| Crystal | Space group | System | Theory | Remark | Result |
|---|---|---|---|---|---|
| rhombohedral BiSc3Te2 | R-3m | - | r2SCAN | - | mass density 6.31 g/cm3; energy relative to the most stable decomposition products 5 meV per atom; cohesive energy per atom 4.33 eV atom⁻¹; electronic density of states at the Fermi level N(E_F) 0.45 per eV per atom |
| monoclinic Ag2V2O7 | C2/m | - | r2SCAN | - | density of states effective mass for electrons 5.6 m0; effective density of states for electrons at room temperature 3.4e+20 cm⁻³; energy separation to the next conduction band of the same spin 2.24 eV; effective mass (holes) 2.4 m0; DOS effective mass m*_DOS (holes) 5.6 m0; effective valence band density of states (300 K) 3.3e+20 cm⁻³ |
| BaY | P-3m1 | - | HSE03+SOC | - | calculated band gap 0.00 eV |
| Si2SeS | P21/m | - | r2SCAN+rVV10 | - | heat of formation -0.21 eV atom⁻¹ |
| hexagonal Ta2CP | P63/mmc | - | r2SCAN | - | mass density 12.48 g/cm3; energy relative to the most stable decomposition products 23 meV per atom; cohesive energy per atom 7.56 eV atom⁻¹; electronic density of states at the Fermi level N(E_F) 0.29 per eV per atom |
| tetragonal Ca5AuGa4 | P4/mmm | - | r2SCAN | - | Au 5d electron count per atom (filled states) 9.8; band center ε_5d − E_F of occupied Au states -4.51 eV; Ga 4s electron count per atom (filled states) 1.6; band center ε_4s − E_F of occupied Ga states -5.87 eV; Ga 4p electron count per atom (filled states) 2.7; band center ε_4p − E_F of occupied Ga states -1.49 eV |
| tetragonal Cs3LaI6 | P42/m | - | HSE06 | - | calculated minimum direct band gap 4.27 eV; calculated band gap with SOC 3.94 eV; calculated min. direct gap (incl. SOC) 3.94 eV |
| hexagonal CoIr5 | P-62m | - | r2SCAN | - | size of the spin moment per cobalt atom with spin-orbit interaction included 2.03 Bohr magnetons |
| tetragonal MnCo5Ga2 | I4/mmm | - | r2SCAN with spin-orbit coupling in second variation | - | orbital magnetic moment of the most magnetic atom (r2SCAN) 0.012 Bohr magnetons |
| orthorhombic Sc2Cu2Ga | Immm | - | r2SCAN | - | magnitude of the Cu quadrupole coupling constant 24.7 MHz; highest nuclear quadrupole resonance frequency of copper 12.4 MHz; electric field gradient V_zz at Ga 4.84 ×10²¹ V/m²; Ga-site field-gradient asymmetry parameter 0.12; magnitude of the Ga quadrupole coupling constant 20.0 MHz; highest nuclear quadrupole resonance frequency of gallium 10.0 MHz |
| tetragonal CaAg2SnS4 (100) | I-42m | 12.2 Å film | HSE06 | - | mean nearest-neighbor separation 2.445 Å; slab thickness d between the centres of the outermost atoms 11.97 Å; shortest nearest-neighbor distance 2.371 Å |
| V(110) [Im-3m]/W(110) [Im-3m] | - | - | r2SCAN+rVV10 | - | ideal work of separation (W_sep) 5.97 J/m2; shortest nearest-neighbour distance across the interface 2.49 Å; work function of V minus that of W 0.00828 eV |
| β-CdP2 | P43212 | substitutional Se on the P site (Se_{P}), site 8b at 0.02 0.02 0.63 | r2SCAN with HSE06 band edges | further charges may be stable | (+/-) level relative to the valence band maximum 1.57 eV; (+/-) level's depth below the conduction band minimum 0.57 eV |
| monoclinic Y5TiN6 | C2/m | - | r2SCAN | - | C11 362 GPa; C12 93.4 GPa; C13 90.6 GPa; C22 361 GPa; C23 92.0 GPa; C33 365 GPa |
| NaCl-type TmTe | - | 4f electrons in the valence | PBEsol+U | - | heat of formation -1.61 eV atom⁻¹ |
| rhombohedral ZnCdGa2O5 | R3m | 1 + 1 superlattice | MACE-MPA-0 (machine-learned potential) | - | elastic stiffness constant C44 28.95 GPa; highest Gamma-point phonon wavenumber of the calculated cell 576.9 cm^-1; ν_H 0.395; speed of sound (longitudinal, polycrystalline) 5.495 km/s; S-wave velocity of the polycrystalline material 2.288 km/s; Debye temperature Θ_D from the average sound velocity 334.5 K |